crystal	space group	functional	result
GeC2Si7	Cm	PBE	conventional cell volume 322.6 Å³; number of atoms in the cell 20; volume per atom 16.13 Å³
bismuth telluride Bi2Te	P-3m1	r²SCAN	conventional cell volume (Z = 1) 101.9 Å³; volume per atom 33.98 Å³
Mg2In2Sn	C2/c	r²SCAN	conventional cell volume 508.0 Å³; number of formula units Z 4
ordered LiBr0.75Cl0.25	Pmn21	r²SCAN	conventional cell volume 381.0 Å³; number of atoms in the cell 16
sodium copper zinc fluoride NaCuZnF6	R-3	r²SCAN	conventional cell volume (hexagonal axes, 54 atoms) 643.7 Å³; volume per atom 11.92 Å³
intermetallic TaAg3Al2	P63/mmc	SOGGA11	conventional cell volume (12 atoms) 212.7 Å³; volume per atom 17.72 Å³
ordered RuGa0.5Al0.5	P4/mmm	r²SCAN	conventional cell volume (4 atoms) 53.48 Å³
Nb3Pd2Al3	P-62m	r²SCAN	conventional cell volume 134.9 Å³; number of formula units Z 1
magnesium silver gold sulfide Mg2AgAuS4	Cmmm	r²SCAN	conventional cell volume (16 atoms) 324.0 Å³; volume per atom 20.25 Å³
BeCo2Si	Fm-3m	PBEsol	conventional cell volume 149.4 Å³; number of atoms in the cell 16
intermetallic Sr2PtCd3Al4	P-4m2	r²SCAN	conventional cell volume 229.0 Å³; number of atoms in the cell 10; volume per atom 22.90 Å³
intermetallic MnIrCo4	F-43m	HSE06	conventional cell volume 297.1 Å³; number of formula units Z 4